MoPt2-type VPt2 (Immm), -2.25% (010) biaxial strain by PBEsol+DMFT → electronic heat capacity coefficient γ 5.565 mJ/(mol K²)
orthorhombic TaNbGe (Fmmm) by PBEsol+DMFT → electronic heat capacity coefficient γ 4.857 mJ/(mol K²)
orthorhombic Al3NP2 (Imm2) by PET-OMAD-S (machine-learned potential) → lowest optical phonon at the zone centre (negative if imaginary) 140.3 cm⁻¹, mean linear thermal expansion coefficient at 300 K 4.735 10⁻⁶/K, mean Grüneisen parameter at 300 K 0.763, heat capacity at constant pressure at 300 K 117.12 J/(mol K), entropy at 298.15 K 110.22 J/(mol K)
orthorhombic Ti3CoN (Cmcm) by r²SCAN → energy above hull 34 meV/atom, cohesive energy 5.72 eV/atom, states at Fermi level 0.43 per eV per atom, unenhanced Sommerfeld coefficient 5.05 mJ/(mol K²), density 5.71 g/cm³
monoclinic Hf2NbC2 (C2/c) by r²SCAN, harmonic, at constant volume → harmonic heat capacity at 298 K by r2SCAN 98.0 J/(mol K)
TaNiGa (Cmcm) by r²SCAN, harmonic, at constant volume → harmonic heat capacity at 298 K by r2SCAN 69.9 J/(mol K)
Rh3Ni (P63/mmc), at 8 GPa by PBEsol+DMFT → electronic heat capacity coefficient γ 33.908 mJ/(mol K²)
CaSb (P63/mmc) by r²SCAN+rVV10 → energy above hull 0.0 meV/atom, cohesive energy 3.59 eV/atom, states at Fermi level 0.28 per eV per atom, unenhanced Sommerfeld coefficient 1.34 mJ/(mol K²), density 4.20 g/cm³, formation energy with spin-orbit coupling -1.088 eV/atom
Zr2PdZn2 (C2/m) by r²SCAN → energy above hull 104 meV/atom, cohesive energy 4.08 eV/atom, states at Fermi level 0.76 per eV per atom, unenhanced Sommerfeld coefficient 9.00 mJ/(mol K²), density 7.86 g/cm³
cubic TcC3O3Cl (I-43m) by r²SCAN+rVV10 → isochoric heat capacity (50 K) 40.0 J/(mol K), isochoric heat capacity (100 K) 74.4 J/(mol K), isochoric heat capacity (200 K) 115.2 J/(mol K), isochoric heat capacity (298 K) 139.2 J/(mol K), isochoric heat capacity (600 K) 168.0 J/(mol K), isochoric heat capacity (1000 K) 183.2 J/(mol K)
monoclinic CaWO4 (P2/c) by r²SCAN → isochoric heat capacity (50 K) 19.2 J/(mol K), isochoric heat capacity (100 K) 49.2 J/(mol K), isochoric heat capacity (200 K) 89.4 J/(mol K), isochoric heat capacity (298 K) 111.6 J/(mol K), isochoric heat capacity (600 K) 136.8 J/(mol K), isochoric heat capacity (1000 K) 144.6 J/(mol K); vs measured: CaWO4 (I41/a): heat capacity = 27.9 cal/(mol K) (single crystal, 292 to 322 K, constant value given for the temperature range)
rhombohedral CoPd2Sn4 (R-3m) by r²SCAN → energy above hull 85 meV/atom, cohesive energy 3.91 eV/atom, states at Fermi level 0.42 per eV per atom, unenhanced Sommerfeld coefficient 7.00 mJ/(mol K²), density 8.73 g/cm³, formation energy with spin-orbit coupling -0.200 eV/atom
monoclinic CaAu4Ge2 (C2/m) by r²SCAN → energy above hull 31 meV/atom, cohesive energy 3.71 eV/atom, states at Fermi level 0.19 per eV per atom, unenhanced Sommerfeld coefficient 3.08 mJ/(mol K²), density 11.2 g/cm³, formation energy with spin-orbit coupling -0.344 eV/atom
amorphous aluminum yttrium oxynitride (Y/(Al+Y) = 0.47, N/(N+O) = 0.35) by r²SCAN+rVV10 (remark: a learned potential made the glass) → vibrational entropy at 300 K 2.08 k_B per atom, zero-point energy 76.3 meV/atom
tetragonal Y3Ru2Pd (P4/mmm) by r²SCAN → energy above hull 2 meV/atom, cohesive energy 5.39 eV/atom, states at Fermi level 0.38 per eV per atom, unenhanced Sommerfeld coefficient 5.40 mJ/(mol K²), density 7.92 g/cm³
tetragonal Sr2PtAu3Al4 (P-4m2) by r²SCAN → energy above hull 38 meV/atom, cohesive energy 4.16 eV/atom, states at Fermi level 0.47 per eV per atom, unenhanced Sommerfeld coefficient 11.1 mJ/(mol K²), density 8.51 g/cm³, formation energy with spin-orbit coupling -0.788 eV/atom
monoclinic BaCoN3 (C2/m) by r²SCAN → isochoric heat capacity (50 K) 30.0 J/(mol K), isochoric heat capacity (100 K) 54.0 J/(mol K), isochoric heat capacity (200 K) 80.0 J/(mol K), isochoric heat capacity (298 K) 94.5 J/(mol K), isochoric heat capacity (600 K) 111.5 J/(mol K), isochoric heat capacity (1000 K) 118.5 J/(mol K)
cubic Mn3V3Si2 (Pn-3m) by PBEsol+DMFT → electronic heat capacity coefficient γ 67.848 mJ/(mol K²)
cubic VNi7 (Fm-3m), +2% (001) biaxial strain by PBEsol+DMFT → electronic heat capacity coefficient γ 51.496 mJ/(mol K²)
CHA-type SiO2 by r²SCAN → vibrational entropy (50 K) 4.5 J/(mol K), vibrational entropy (100 K) 12.6 J/(mol K), vibrational entropy (200 K) 29.4 J/(mol K), vibrational entropy (298 K) 45.0 J/(mol K), vibrational entropy (600 K) 82.5 J/(mol K), vibrational entropy (1000 K) 116.1 J/(mol K); vs measured: SiO2 (quartz, P3121): standard entropy = 41.8 J/(mol K) (298 K, third-law calorimetry)
hexagonal BaTcO3 by r²SCAN → isochoric heat capacity (50 K) 19.5 J/(mol K), isochoric heat capacity (100 K) 47.5 J/(mol K), isochoric heat capacity (200 K) 83.0 J/(mol K), isochoric heat capacity (298 K) 100.5 J/(mol K), isochoric heat capacity (600 K) 117.5 J/(mol K), isochoric heat capacity (1000 K) 122.0 J/(mol K)
tetragonal Ag2MgSnS4 (P-42m) by a learned potential, harmonic, at constant volume, without any electrons' part, on a structure that the potential relaxed and DFT didn't → harmonic heat capacity at 298 K by a learned potential 180.8 J/(mol K)
tetragonal Sc2MnZn (P4/mmm) by r²SCAN → energy above hull 41 meV/atom, cohesive energy 3.41 eV/atom, states at Fermi level 0.91 per eV per atom, unenhanced Sommerfeld coefficient 8.56 mJ/(mol K²), density 4.60 g/cm³
orthorhombic Zr6MoIr5 (Cmmm) by r²SCAN → energy above hull 43 meV/atom, cohesive energy 7.08 eV/atom, states at Fermi level 0.55 per eV per atom, unenhanced Sommerfeld coefficient 15.7 mJ/(mol K²), density 12.43 g/cm³, formation energy with spin-orbit coupling -0.792 eV/atom